Compound & Space group & Theory & Result \\
\hline
tetragonal Y$_{5}$SnS$_{4}$ & I4/m & r2SCAN & imaginary dielectric function ε$_{2}$ (interband only) at 3 eV 6.7; imaginary dielectric function ε$_{2}$ (interband only) at 5 eV 5.5 \\
trigonal ordered LaAuSn$_{0.5}$Si$_{0.5}$ & P3m1 & r2SCAN & imaginary dielectric function ε$_{2}$ (interband only) at 0.5 eV 12; imaginary dielectric function ε$_{2}$ (interband only) at 0.75 eV 11; imaginary dielectric function ε$_{2}$ (interband only) at 1 eV 40; imaginary dielectric function ε$_{2}$ (interband only) at 1.25 eV 42; imaginary dielectric function ε$_{2}$ (interband only) at 1.5 eV 28; imaginary dielectric function ε$_{2}$ (interband only) at 2 eV 15 \\